Simulation summary

wurtz-stannite CdLi₂GeO₄ by r2SCAN+rVV10 => unit cell volume 183.8 Å³, number of formula units Z 2